When RbTlOsCl₆ (C2) is calculated with r²SCAN+rVV10, the mean Bader charge (Rb) is 0.88 e, the mean Bader charge (Tl) is 0.76 e, the mean Bader charge (Os) is 1.53 e and the mean Bader charge (Cl) is -0.53 e.